According to DFT (PBEsol), Nb at the Sn position (Nb(Sn)) in CoSn₂ (I4/mcm) (6.25% Nb doping) has a density of states within about 0.4 eV of the Fermi energy of 0.581 states/eV per atom.
At the hybrid DFT (HSE06) level, a neutral Ba vacancy (next to 2 Ag and 1 Rh) in Ba8RhPtAg2 (P2/m) (24-atom cell) shows a density of states within about 0.4 eV of the Fermi energy of 0.562 states/eV per atom.